{"compound": "MgSeO3 (magnesium selenite)", "space_group": "Pnma", "method": "r²SCAN", "principal EFG component V_zz at the Mg site [×10²¹ V/m²]": -0.62, "quadrupole asymmetry parameter for magnesium": 0.83, "abs(C_Q) for Mg [MHz]": 2.98, "maximum magnesium nuclear quadrupole resonance (NQR) frequency [MHz]": 0.809, "principal EFG component V_zz at the Se site [×10²¹ V/m²]": -36.8, "quadrupole asymmetry parameter for selenium": 0.02}
{"compound": "SrTcO3(110) surface", "space_group": "C2/m", "system": "thickness t = 10.4 Å", "method": "GGA-PBEsol", "surface electron affinity [eV]": 3.19}
{"compound": "Rh3AsP", "space_group": "I212121", "method": "GGA-PBEsol", "remark": "doubtful: the cell and its end members may not have kept one structure", "enthalpy of mixing ΔH_mix from the P-4m2 end members Rh3P2 and Rh3As2 [meV/atom]": -0.088}
{"compound": "Cs2AgF4", "space_group": "Cmce", "method": "BLYP", "lattice parameter a [Å]": 14.622, "b [Å]": 6.752, "c [Å]": 6.752}
{"compound": "InAlP2", "space_group": "P-4m2", "system": "P vacancy defect", "method": "DD-RSH-CAM", "emission linewidth at 300 K for hole capture by the 0 charge state [eV]": 0.32}
{"compound": "Li4B3C5", "space_group": "Pmm2", "method": "r²SCAN", "formation energy ΔE_cp relative to the most competing phases [meV/atom]": 39, "electronic DOS g(E_F) [per eV per atom]": 0.07}
{"compound": "Ga2SiS", "space_group": "I-42d", "method": "Boltzmann equation in r2SCAN", "ratio of coherence conductivity κ_c to total lattice thermal conductivity κ_L at 300 K (BTE with the r2SCAN functional) [%]": 1.44, "r2SCAN anisotropy ratio (max/min) of the lattice thermal conductivity κ_L at 300 K": 1.01, "smallest principal value of the lattice thermal conductivity tensor at 300 K calculated with the r²SCAN functional [W/mK]": 12.89, "mean phonon Γ/ω (r2SCAN, 300 K) [%]": 1.5, "average κ_L at 300 K (BTE, r2SCAN) [W/mK]": 12.96}
{"compound": "CdZnTe2", "space_group": "P3m1", "system": "Fe on Zn's site", "method": "r2SCAN+rVV10 with HSE06 band edges", "emission linewidth at 300 K for hole capture by the -1 charge state [eV]": 0.21}
{"compound": "LiCd4Ge5O14(OH)", "space_group": "P-1", "method": "r²SCAN", "effective electron mass at 17° to the b* axis [mₑ]": 0.31, "effective electron mass at 13° to the a direction [mₑ]": 0.33, "m_e* (11° from [001]) [mₑ]": 0.34}
{"compound": "Sc3Pt4", "space_group": "R-3", "method": "r²SCAN", "formation energy per atom [eV per atom]": -1.27}
{"compound": "LiAsO3 (lithium metaarsenate)", "space_group": "C2/c", "system": "T/K = 300", "method": "r²SCAN", "frequency below which phonons contribute 50% of κ_L in 100 nm grains [cm-1]": 64}
{"compound": "Nb3Co", "space_group": "Pm-3n", "method": "SevenNet-0 (machine-learned potential)", "atomic volume [Å³ per atom]": 16.4}
{"compound": "non-crystalline HfO2-SiO2-ZrO2 (26 mol% SiO2 and 7 mol% ZrO2, balance HfO2)", "method": "r2SCAN+rVV10", "remark": "a learned potential made the glass", "density [g/cm³]": 7.196, "Young's modulus [GPa]": 115.523, "mean cationic coordination number ⟨CN⟩": 5.725, "mean bond length ⟨d⟩ [Å]": 2.019, "per-atom formation energy [eV per atom]": -3.491}
{"compound": "zircon scandium orthovanadate", "system": "Os at the vanadium position", "method": "the study of a defect (r2SCAN, along one configuration coordinate)", "full width at half-maximum (FWHM) of the defect-related PL band at 300 K [eV]": 0.63, "defect Huang-Rhys factor S": 11.9}
{"compound": "MgCdZnO3", "space_group": "P63mc", "method": "HSE", "calculated largest spacing between adjacent energy levels near the Fermi level [eV]": 2.140, "calculated E_LUMO − E_HOMO [eV]": 2.140}
{"compound": "AlNb on top of a-SiO2", "method": "r²SCAN", "remark": "a learned potential made the glass", "gate electrode EWF [eV]": 3.992, "work function Φ of the detached electrode [eV]": 4.208, "unrelaxed W_sep [J/m²]": 1.042}
{"compound": "C11H9N3", "space_group": "P-1", "method": "r2SCAN+rVV10", "electron occupation of the 2p subshell per carbon atom": 2.7, "occupied C 2p band center relative to the valence band maximum [eV]": -5.51, "electron occupation of the 1s subshell per hydrogen atom": 0.7, "occupied H 1s band center relative to the valence band maximum [eV]": -6.13, "electron occupation of the 2p subshell per nitrogen atom": 3.4, "occupied N 2p band center relative to the valence band maximum [eV]": -4.05}
{"compound": "Zr2ZnC", "space_group": "R-3m", "method": "r²SCAN", "reflectance dip wavelength [nm]": 540, "reflectance at the dip [%]": 37}
{"compound": "Ca2MnPtO6", "space_group": "C2/m", "method": "r2SCAN+U", "single-crystal elastic constant C11 [GPa]": 311, "single-crystal elastic constant C12 [GPa]": 82.7, "single-crystal elastic constant C13 [GPa]": 153, "single-crystal elastic constant C22 [GPa]": 287, "single-crystal elastic constant C23 [GPa]": 146, "single-crystal elastic constant C33 [GPa]": 299}
{"compound": "Mg3BN3 (magnesium boronitride)", "space_group": "P4/mmm", "method": "AM05", "remark": "doubtful: the gap is so narrow that the bands may be inverted", "harmonic mean of the directional hole effective masses [mₑ]": 1.028}
{"compound": "Fm-3m LiI(111) on C2221 Y3TaO7(110)", "method": "r2SCAN+rVV10 with HSE06 band edges", "barrier height for holes going from the film to the substrate [eV]": 0.316, "barrier height for electrons going from the substrate to the film [eV]": 0.214}
{"compound": "NaInTe2", "space_group": "I4/mcm", "method": "r2SCAN+rVV10", "principal EFG component V_zz at the Na site [×10²¹ V/m²]": 0.167, "quadrupole asymmetry parameter for sodium": 0.00, "abs(C_Q) for Na [MHz]": 0.421, "maximum sodium nuclear quadrupole resonance (NQR) frequency [MHz]": 0.211, "principal EFG component V_zz at the In site [×10²¹ V/m²]": -1.91, "quadrupole asymmetry parameter for indium": 0.00}
{"compound": "SrIr2O6", "space_group": "P-31m", "method": "r²SCAN", "single-crystal elastic constant C11 [GPa]": 213, "single-crystal elastic constant C12 [GPa]": 123, "single-crystal elastic constant C13 [GPa]": 68.8, "single-crystal elastic constant C33 [GPa]": 103, "single-crystal elastic constant C44 [GPa]": 41.4, "single-crystal elastic constant C15 [GPa]": 12.7}
{"compound": "Fm-3m SrSe(100) on P21 HfZrO4(001) [ferroelectric hafnia (100)]", "method": "r2SCAN+rVV10", "interfacial work of separation [J/m²]": 0.89, "shortest interfacial contact distance [Å]": 2.43, "interface dipole [eV]": -1.31}
{"compound": "SrCaTiO4", "space_group": "I4mm", "method": "r²SCAN", "atomic volume [Å³ per atom]": 13.0}
{"compound": "SrY12Co6", "space_group": "Im-3", "method": "r2SCAN + spin-orbit coupling", "orbital moment per Y atom (M ∥ a) [μ_B]": -0.004, "orbital moment per Co atom (M ∥ a) [μ_B]": 0.041}
{"compound": "BaGeF4", "space_group": "P4/nmm", "method": "HSE", "calculated band gap energy E_g of the free-standing monolayer [eV]": 5.69}
{"compound": "amorphous Al73La16Ti11 oxide", "method": "r2SCAN+rVV10", "remark": "a learned potential made the glass", "ε_∞": 3.39, "total static dielectric constant": 14.0}
{"compound": "Ag3Sn2Si3P6", "space_group": "I-43m", "system": "interstitial H atom, at the chemical potential limit most favorable to the defect", "method": "r2SCAN with HSE06 band edges", "remark": "further charges may be stable", "ΔE_f(q = +1) with the Fermi energy at the VBM [eV]": 1.61, "ΔE_f(q = -1) with the Fermi energy at the VBM [eV]": 1.81}
{"compound": "Ag2GaScS4", "space_group": "I-4", "method": "DFT-LDA", "min. optical phonon freq. at Γ (imag. as negative) [cm-1]": 31.97}
{"compound": "La2Ir4GaGe3", "space_group": "P-4m2", "method": "r²SCAN", "electron occupation of the 4p subshell per germanium atom": 2.8, "band center ε_4p − E_F of occupied Ge states [eV]": -3.99}
{"compound": "C5H16Cl2MgO9P2(001) surface", "space_group": "P-1", "system": "top layer H, then a half layer of H and H, from the bulk band edges", "method": "HSE", "surface electron affinity [eV]": 0.98}